Crystal & Symmetry & Case & Functional & Lowest zone-centre optic mode frequency (negative when imaginary) [cm-1] \\
\hline
rhombohedral Zn2AgB & R3m, rhombohedral & - & DFT-PBEsol & 75.32 \\
AgTlSe2 & R-3m & +1.2% biaxial strain in the (11-20) plane & PET-MAD-S 1.6 (machine-learned potential) & 41.70 \\